{"formula": "Hf2AlN", "sg": "R-3m", "xc": "BLYP", "unit cell volume (hexagonal axes, 12 atoms) [Å³]": 196.9, "volume per atom [Å³]": 16.41}
{"formula": "Zr3Bi2Sn", "sg": "Cmcm", "xc": "PBEsol", "unit cell volume [Å³]": 578.8, "number of atoms in the cell": 24}
{"formula": "ordered Mg0.4Zn0.6O", "sg": "Cm", "xc": "rigid-ion Morse (force field)", "unit cell volume [Å³]": 236.8, "number of atoms in the cell": 20}
{"formula": "CaBeSi", "sg": "P4/nmm", "xc": "r2SCAN", "unit cell volume (6 atoms) [Å³]": 109.0, "volume per atom [Å³]": 18.16}
{"formula": "TiNbC", "sg": "Cm", "xc": "mBEEF", "unit cell volume (18 atoms) [Å³]": 240.2}
{"formula": "LaRhBi", "sg": "Pnma", "xc": "r2SCAN+rVV10", "unit cell volume [Å³]": 292.1, "number of atoms in the cell": 12, "volume per atom [Å³]": 24.34}
{"formula": "Ti4NiAg", "sg": "P4/mmm", "xc": "PBEsol", "unit cell volume [Å³]": 92.31, "number of formula units Z": 1, "volume per atom [Å³]": 15.38}
{"formula": "Ta4Pt3", "sg": "P6/mmm", "xc": "WC", "unit cell volume [Å³]": 116.0, "number of atoms in the cell": 7, "volume per atom [Å³]": 16.57}